ZnRh2Ni5 [Fmmm] / DFT (r2SCAN) / average Ni Bader charge: 0.04 e / average Rh Bader charge: -0.28 e / average Zn Bader charge: 0.35 e
Al3ZnCa2 [Cm] / DFT (r2SCAN) / average Ca Bader charge: 1.32 e / average Zn Bader charge: -1.21 e / average Al Bader charge: -0.48 e
La2Cu3AuGe4 [P-4m2] / DFT (r2SCAN) / average La Bader charge: 1.56 e / average Cu Bader charge: -0.23 e / average Au Bader charge: -0.88 e / average Ge Bader charge: -0.39 e
FeMn5 [C2/m] / DFT (r2SCAN) / average Mn Bader charge: 0.09 e / average Fe Bader charge: -0.43 e